First-principles data

crystal	symmetry	functional	result
HfAsP	P4/nmm	DFT-PBEsol	conventional cell volume 101.7 Å³; number of atoms in the cell 6
YScO2	R-3m	DFT-PBEsol	volume of the unit cell (hexagonal axes) 196.2 Å³; number of atoms in the cell 12
Hf3NbN	Pm-3m	WC	unit cell volume 86.31 Å³; number of atoms in the cell 5
LaNiSiN	P4/nmm	DFT-r2SCAN	conventional cell volume (8 atoms) 121.9 Å³; volume per atom 15.24 Å³
MgAl3B8	C2/m	DFT-r2SCAN	volume of the unit cell (48 atoms) 412.5 Å³; volume per atom 8.594 Å³
CaYPt	C2/m	DFT-r2SCAN	cell volume (Z = 4) 350.6 Å³
Ca2Fe2O5	Pnma	optB88-vdW	conventional cell volume (Z = 4) 445.3 Å³; volume per atom 12.37 Å³
Y3AlGeO8	Cm	DFT-r2SCAN	unit cell volume 337.9 Å³; number of formula units Z 2; volume per atom 13.00 Å³
LiRuF6	R-3	DFT-HSE06	unit cell volume (hexagonal axes, Z = 3) 330.2 Å³; volume per atom 13.76 Å³
MgLa2CoAu	P4/mmm	AM05	unit cell volume (Z = 1) 124.0 Å³; volume per atom 24.80 Å³
GeS2	Pnnm	DFT (LDA)	volume of the unit cell 118.1 Å³; number of atoms in the cell 6
Na4SbTaAs4	I222	DFT-PBE	unit-cell volume (Z = 2) 582.6 Å³
Zr3Au4Pb2	P-62m	SevenNet-l3i5 (machine-learned potential)	unit cell volume (Z = 1) 190.7 Å³; volume per atom 21.19 Å³
MgLaCu2	P63/mmc	DFT-r2SCAN	cell volume (8 atoms) 167.4 Å³
Os4GeSi3	P21	DFT-r2SCAN	unit cell volume 220.6 Å³; number of formula units Z 2
In4Ga3Sb6As	R3m	DFT-PBE	unit cell volume (hexagonal axes, Z = 3) 1395 Å³
Ge	P43212	MACE-MPA-0 (machine-learned potential)	unit-cell volume 263.4 Å³; number of atoms in the cell 12; volume per atom 21.95 Å³
hexagonal close-packed Pd	-	CHGNet 0.3.0 (machine-learned potential)	unit cell volume (2 atoms) 30.81 Å³
ScS	P63/mmc	r2SCAN+rVV10	unit-cell volume (Z = 2) 71.44 Å³
ordered Rb0.5Cs0.5Br	R-3m	DFT-r2SCAN	unit cell volume (hexagonal axes) 541.3 Å³; number of atoms in the cell 12; volume per atom 45.11 Å³
MnAgZn2	Fm-3m	DFT-r2SCAN	unit cell volume (Z = 4) 238.9 Å³
MgFeSi2N4	P21	DFT-r2SCAN	cell volume V (Z = 2) 167.8 Å³; volume per atom 10.49 Å³
ZrO2	I4/m	WC	volume of the unit cell 341.8 Å³; number of formula units Z 8
Co4NiPt4	Cmcm	DFT-r2SCAN	cell volume V (36 atoms) 472.7 Å³
Sc2RuZn3	R-3m	DFT-r2SCAN	cell volume (hexagonal axes, Z = 3) 290.9 Å³
BaAl2TiO6	P4/mmm	MACE-MPA-0 (machine-learned potential)	unit cell volume (Z = 1) 106.5 Å³
Zr2GaB2	P-6m2	DFT-PBE	unit-cell volume (5 atoms) 71.90 Å³
GaAl	Aem2	PET-MAD-S 1.6 (machine-learned potential)	cell volume V 155.5 Å³; number of atoms in the cell 8
GaScN2	P-3m1	r2SCAN+rVV10	unit cell volume 97.45 Å³; number of formula units Z 2
TaIrCoCu	F-43m	DFT-PBEsol	volume of the conventional unit cell 214.3 Å³; number of formula units Z 4; volume per atom 13.40 Å³
Cu2ZnGeS4	Ama2	DFT-r2SCAN	cell volume (Z = 4) 603.4 Å³
Ni2Ga3	P-3m1	PET-OMat-S (machine-learned potential)	unit cell volume (Z = 1) 70.46 Å³